Calculations on Y2HfN3 [C2/m] with GGA-PBEsol yield an atomic volume of 13.1 Å3/atom.

Calculations on K$_2$Ac$_2$NpS$_6$ (potassium actinium neptunium sulfide) [#12] with r2SCAN+rVV10 yield a mean Bader effective charge Q$_B$ of K of 0.82 e, a mean Bader effective charge Q$_B$ of Ac of 2.06 e, a mean Bader effective charge Q$_B$ of Np of 2.07 e and a mean Bader effective charge Q$_B$ of S of -1.31 e.

Calculations on Ti4SnTe8 [F-43m] with GGA-PBEsol yield a bulk modulus B of 47 GPa.

Calculations on Ca$_8$BiSb$_5$ (calcium bismuth antimonide) [#82] with r2SCAN+rVV10 yield a formation energy from the elements of -1.16 eV per atom.

Calculations on In$_2$Te$_5$(I) with HSE yield a computed minimum direct band gap of 1.64 eV, a computed band gap including spin-orbit coupling of 1.23 eV and a computed smallest direct gap including spin–orbit coupling (SOC) of 1.44 eV.

Calculations on Zn$_{0.5}$Mg$_{0.29}$Ge$_{0.16}$Sn$_{0.05}$O$_{1.21}$ glass with r²SCAN (remark: a learned potential made the glass) yield a zero-frequency dielectric constant of 10.934.

Calculations on a vacancy on the Ta sublattice (VTa) in wolframite InTaO$_4$ [#13] with r2SCAN with HSE06 band edges (remark: further charges may be stable) yield a (-/4-) level relative to the valence band maximum of 2.79 eV, a (-/4-) level's depth below the conduction band minimum of 2.51 eV, a (4-/5-) level relative to the valence band maximum of 3.03 eV and a (4-/5-) level's depth below the conduction band minimum of 2.27 eV.

With r²SCAN, we obtain for Ca$_4$RhAg$_3$ intermetallic [#166] a stiffness coefficient c$_{11}$ of 75.6 GPa, a stiffness coefficient c$_{12}$ of 35.8 GPa, a stiffness coefficient c$_{13}$ of 30.4 GPa, a stiffness coefficient c$_{33}$ of 80.8 GPa, a stiffness coefficient c$_{44}$ of 20.2 GPa and a stiffness coefficient c$_{14}$ of -1.7 GPa.

Calculations on C6H12Cl2MnN4O2 [P21/c] with r2SCAN+rVV10 yield an effective electron mass in the b direction of 9.6 m0 and an electron effective mass along [100] of 12 m0.

Calculations on the (11-20) surface of MgAuGa [P-62m] (ending in half a plane of Ga over 2 Ga and, on the other side, ending in half a plane of Ga over 2 Mg) with r²SCAN yield a mean surface excess energy per unit area of 1.09 J/m2 and a mean direction-averaged surface stress (tensile positive) of 0.5 N/m.

Calculations on O [#12] with r2SCAN+D3(BJ) yield an atomic volume of 11.4 Å3/atom.

With GGA-PBEsol, we obtain for ordered Mg$_{0.5}$Hg$_{0.5}$Se [#12] (remark: without LO-TO splitting) a highest phonon wavenumber at q = 0 (without LO–TO splitting) of 254 cm^-1.